film of orthorhombic Sr<sub>3</sub>As<sub>4</sub>(110) on cubic SrO(100) | r2SCAN+rVV10 with HSE06 band edges | valence offset (film less substrate): 2.05 eV | conduction offset (film less substrate): -1.60 eV
orthorhombic ZnGeSb<sub>2</sub> (Pna2<sub>1</sub>) | HSE06 | theoretical band gap: 0.55 eV
trigonal Ga<sub>5</sub>InP<sub>6</sub> (P31m), in the unit cell of InGa<sub>5</sub>As<sub>6</sub> | ωB97X | theoretical smallest direct gap: 5.869 eV
tetragonal Al<sub>2</sub>GaTi (P4/mmm) | r2SCAN | colour CIELAB (L*): 75 | colour CIELAB (a*): -6 | colour CIELAB (b*): 1 | colour CIELAB (C*): 6
Na2CePaS4 (P2/m) | r2SCAN | electrons per atom (filled shells, S 3p): 4.7 | band centre from the Fermi level (filled shells, S 3p): -4.17 eV
C6H6Br2N2O (P-1) | rVV10 | lowest optical phonon at the zone centre (negative if imaginary): 39.05 cm⁻¹
MnRhGe (P-62m) | r2SCAN | interband ε2 (0.5 eV): 22 | interband ε2 (0.75 eV): 24 | interband ε2 (1 eV): 32 | interband ε2 (1.25 eV): 27 | interband ε2 (1.5 eV): 22 | interband ε2 (2 eV): 17
HfTi3Pd2 (P4mm), neutral Hf-on-Ti antisite (site 1 of 3), 24-atom cell, from the pure elements | PBEsol | formation energy: 0.06 eV
HfZr2GeO8 (I-42m) | r2SCAN | density: 7.11 g/cm³ | energy above competing phases: 5 meV/atom | cohesive energy: 6.98 eV/atom
cubic Cr<sub>4</sub>GeTe<sub>8</sub> (F-43m) | r2SCAN+rVV10 | mean phonon frequency (Cr): 197 cm-1 | mean phonon frequency (Ge): 158 cm-1 | mean phonon frequency (Te): 105 cm-1
wurtzite BeSe | evGW0@r2SCAN | theoretical smallest direct gap: 5.554 eV [experimental value: BeSe (zincblende, F-43m): smallest direct gap = 5.5 eV (direct gap at zone centre)]
tetragonal CClN (I4mm), pressurized to 3 GPa | DD-PBE0 | theoretical band gap: 8.30 eV
orthorhombic VAgRb<sub>2</sub>Se<sub>4</sub> (Fddd), temp. 300 K | r2SCAN+rVV10 | lattice thermal conductivity within one 100 nm grain (a): 0.57 W/(m K) | lattice thermal conductivity within one 100 nm grain (b): 0.28 W/(m K) | lattice thermal conductivity within one 100 nm grain (c): 0.29 W/(m K)
GaN/In0.125Al0.8125Ga0.0625N on GaN(10−10) | HSE06 with spin–orbit coupling (remark: this method failed a lab check: barrier for holes) | hole barrier from the first layer into the second: 0.395 eV
Cu2MgSnS4 (I-4) | r2SCAN+rVV10 | formation energy: -0.73 eV/atom
rhombohedral BiRb<sub>2</sub>CsF<sub>6</sub> (R3), +1% (0001) biaxial strain | HSEsol | theoretical band gap: 6.18 eV